Rb2CuNiCl6 (space group Cmmm) by r2SCAN+rVV10 -> volume of the unit cell 454.0 Å³, number of formula units Z 2, volume per atom 22.70 Å³
Na2LiRhCl6 (space group R3) by MACE-MPA-0 (machine-learned potential) -> volume of the conventional unit cell (hexagonal axes, Z = 3) 746.2 Å³
Zr3N2 (space group R-3m) by SevenNet-l3i5 (machine-learned potential) -> volume of the conventional unit cell (hexagonal axes, Z = 3) 220.0 Å³
HgCuO (space group P2_1/m) by DFT-r2SCAN -> volume of the conventional unit cell (12 atoms) 206.7 Å³